DFT results

Q: What does r2SCAN meta-GGA give for Y<sub>2</sub>HfO<sub>5</sub> (yttrium hafnium oxide) [Pnma]?
A: The maximum phonon frequency is 814 cm^-1, the highest LO phonon frequency at Γ is 775 cm^-1, the ⟨ω<sub>ph</sub>⟩ is 334 cm^-1, the Debye temperature from the first moment of the phonon density of states is 641 K, the largest gap in the vibrational density of states (VDOS) is 20 cm^-1 and the zero-point energy (ZPE) is 62.2 meV atom⁻¹.